First-principles data

Within r2SCAN, CuMo2SbO8 in No. 15 is found to have an energy separation ΔE to the next valence band of 0.00 eV.

Within r²SCAN+rVV10, RbZrCl5 in No. 15 is found to have an energy separation ΔE to the next valence band of 0.00 eV.

Within r²SCAN+rVV10, Ag2CdGeTeSe3 in No. 8 is found to have an energy separation ΔE to the next valence band of 0.16 eV.

Within r2SCAN, CsTl2TaO4 in No. 44 is found to have an energy separation ΔE to the next valence band of 0.37 eV.

MgAgP in F-43m was studied in r2SCAN, where its energy separation ΔE to the next valence band equals 0.00 eV.

Within r2SCAN, Ag2SeF6 in No. 12 is found to have an energy separation ΔE to the next valence band of 0.62 eV.

Within r2SCAN, K2BiWO4(PO4) in No. 73 is found to have an energy separation ΔE to the next valence band of 0.00 eV.

Within r²SCAN+rVV10, LiTlDyCl5 in No. 15 is found to have an energy separation ΔE to the next valence band of 0.47 eV.

C20H18 in No. 5 was studied in r²SCAN+rVV10, where its energy separation ΔE to the next valence band equals 0.03 eV.

C4H7ClN2Na2O4S in No. 74 was studied in r²SCAN+rVV10, where its energy separation ΔE to the next valence band equals 0.37 eV.

Within r2SCAN, Ca3CrN4 in No. 61 is found to have an energy separation ΔE to the next valence band of 0.00 eV.

CaAl2GeO6 in No. 15 was studied in r2SCAN, where its energy separation ΔE to the next valence band equals 0.02 eV.

BaMgMo2O8 in No. 164 was studied in r2SCAN, where its energy separation ΔE to the next valence band equals 0.17 eV.

C10H20MgO12 in No. 2 was studied in r²SCAN+rVV10, where its energy separation ΔE to the next valence band equals 1.39 eV.

Within r²SCAN+rVV10, KCdAsBr6 in No. 149 is found to have an energy separation ΔE to the next valence band of 0.27 eV.

Within r2SCAN, YAcBi2O6 in R3 is found to have an energy separation ΔE to the next valence band of 0.11 eV.

SbP2O7 in No. 33 was studied in r2SCAN, where its energy separation ΔE to the next valence band equals 0.00 eV.

Within r²SCAN+rVV10, K6Na3GaSb4 in No. 194 is found to have an energy separation ΔE to the next valence band of 0.00 eV.

NaVCl2F4 in No. 12 was studied in r2SCAN, where its energy separation ΔE to the next valence band equals 0.00 eV.

Within r²SCAN+rVV10, ordered CsK0.5Na0.5Te in No. 72 is found to have an energy separation ΔE to the next valence band of 0.00 eV.

C24H22Cl2N4O6 in No. 2 was studied in r²SCAN+rVV10, where its energy separation ΔE to the next valence band equals 0.71 eV.

Within r2SCAN, Ca2Zr3O8 in No. 12 is found to have an energy separation ΔE to the next valence band of 0.06 eV.

Within r2SCAN, TlMgVO4 in No. 216 is found to have an energy separation ΔE to the next valence band of 0.00 eV.

Within r²SCAN+rVV10, C4H8Br4Si in No. 114 is found to have an energy separation ΔE to the next valence band of 0.00 eV.